According to HSE06, a Mg_i center in rutile magnesium fluoride (P42/mnm, no. 136) (remark: further charges may be stable) has a transition level (0/2+) above Ev of 8.16 eV and a transition level (0/2+) below Ec of 1.31 eV.
According to r2SCAN with HSE06 band edges, a F_O center in Ca4LaO(BO3)3 (lanthanum calcium oxyborate) (Cm, no. 8) (crystallographic site 2a located at 0.17, 0, 0.08) has a donor level (0/+) above Ev of 5.14 eV, a donor level (0/+) below Ec of 0.92 eV, an acceptor level (-/0) above Ev of 5.39 eV and an acceptor level (-/0) below Ec of 0.67 eV.
According to PBE0, C on O's site next to Si on In's site in bixbyite In2O3 (Ia-3) (remark: the host may rearrange around C_O–Si_In(+7); C_O–Si_In(+7) may not be converged; C_O–Si_In(+5) has rearranged away from the named sites; C_O–Si_In(+5) may not be converged) has a transition level (5+/7+) above Ev of 1.26 eV.
At the HSE06 level, a Na_i center in NaCdAs (Pnma, no. 62) shows a donor level (0/+) above Ev of 0.23 eV and a donor level (0/+) below Ec of 0.00 eV.
According to r2SCAN+rVV10 with HSE06 band edges, a Ce_Tb center in Rb2TbScTe4 (P2/m, no. 10) (remark: 4f levels left out) has a donor level (0/+) above Ev of 0.25 eV and a donor level (0/+) below Ec of 1.46 eV.
According to HSE06, a H_i center in CaBi2O4 (C2/m, no. 12) (remark: further charges may be stable) has a donor level (0/+) above Ev of 2.90 eV and a donor level (0/+) below Ec of 0.02 eV.
According to DD-RSH-CAM, a Cl_S center in orthorhombic silicon disulfide has a donor level (0/+) above Ev of 2.65 eV, a donor level (0/+) below Ec of 2.26 eV, an acceptor level (-/0) above Ev of 3.52 eV and an acceptor level (-/0) below Ec of 1.39 eV.
At the HSE06 level, an Os_Mg center in LiMg4Os2H13 (P63/mmc, no. 194) (Wyck. 4e, frac. coords [0, 0, 0.15]) (remark: further charges may be stable) shows a transition level (3+/4+) above Ev of 0.99 eV, a transition level (3+/4+) below Ec of 3.60 eV, a triple donor level (2+/3+) above Ev of 1.47 eV, a triple donor level (2+/3+) below Ec of 3.12 eV, a double donor level (+/2+) above Ev of 1.69 eV and a double donor level (+/2+) below Ec of 2.90 eV.
According to HSE06, a N_O center in In2O(PO4) (P-1, no. 2) (crystallographic site 2i, (x, y, z) = (0.21, 0.18, 0.71)) (remark: further charges may be stable) has a transition level (-/+) above Ev of 1.16 eV and a transition level (-/+) below Ec of 2.18 eV.
At the HSE06 level, a F_Te center in Cu2HgGeTe2Se2 (C2, no. 5) shows a donor level (0/+) above Ev of 0.42 eV and a donor level (0/+) below Ec of 0.00 eV.
According to r2SCAN, the Hf_Y–Hf_Y center in cubic yttrium oxide (Ia-3, no. 206) (remark: at or just beyond a band edge in HSE06) has a double acceptor level (2-/-) above Ev of 4.97 eV.
According to HSE06, a Pt_i center in 3C-silicon carbide (F-43m, no. 216) (remark: further charges may be stable) has a double donor level (+/2+) above Ev of 0.84 eV, a double donor level (+/2+) below Ec of 1.39 eV, a donor level (0/+) above Ev of 1.20 eV and a donor level (0/+) below Ec of 1.03 eV.